Calculated properties

| Crystal | Space group | Case | Theory | Remark | Result |
|---|---|---|---|---|---|
| Ti3Pt/3C-SiC(110) interface | - | - | r2SCAN meta-GGA | - | interface energy E_int 0.99 J m-2 |
| monoclinic Ba1 O2 Pb2 Te1 | P2_1/m | - | r2SCAN+rVV10 | - | energy above the ground-state hull 0.0 meV atom⁻¹; cohesive energy (E_coh) 4.39 eV per atom; density ρ 7.51 g/cm^3; formation energy with SOC -1.558 eV per atom |
| cubic Mn2 Ru1 Si1 | F-43m | - | r2SCAN meta-GGA | - | average volume per atom 12.7 Å³ per atom |
| NaZn(BH4)3 | P21/c | - | r2SCAN + SOC | - | SOC-induced valence-band spin splitting 0.00 meV; coefficient α of the SOC-induced valence-band spin splitting 0.00 eV Å; SOC-induced conduction-band spin splitting 0.00 meV; conduction-band spin-splitting constant α 0.00 eV Å |
| rhombohedral O1 Tl2 | R-3m | - | HSE06 + SOC | - | ratio of electrical conductivity to relaxation time at 600 K without doping 0.0050 ×10¹⁸ per Ω m s; ratio of electrical conductivity to relaxation time at 900 K without doping 0.15 ×10¹⁸ per Ω m s |
| tetragonal Ag1 Pd6 Ta1 | P4/mmm | - | r2SCAN meta-GGA | - | imaginary dielectric function ε2 (interband only) at 3 eV 18; imaginary dielectric function ε2 (interband only) at 5 eV 6.3 |
| AgMn2SnSe4 | I-42m | - | r2SCAN+rVV10 | - | volume scaling exponent of the magnetic moment 0.25; bulk modulus under hydrostatic loading 50.7 GPa |
| CaFeNiSi2 | I-4m2 | - | r2SCAN meta-GGA | - | C11 184 GPa; C12 37.2 GPa; C13 68.8 GPa; C33 155 GPa; C44 73.0 GPa; C66 52.2 GPa |
| InAl3P3As | R3m | - | PBEsol+D3(BJ) | doubtful: it includes the strain energy of another functional's geometry | heat of formation -0.36 eV per atom |
| Sr2Pt4AgSb3 | P-4m2 | - | N12 | - | heat of formation -0.65 eV per atom |
| orthorhombic Ni1 O3 Sm1(121) surface | Pnma | outermost layer O, subsurface 4 O and 2 Sm | r2SCAN meta-GGA | - | work function Φ 5.75 eV |
| Ca2ZnGa7 | P-4m2 | - | r2SCAN meta-GGA | - | density ρ 5.40 g/cm^3; energy relative to the most stable decomposition products 1 meV atom⁻¹; cohesive energy (E_coh) 2.98 eV per atom; electronic DOS g(EF) 0.21 per eV per atom |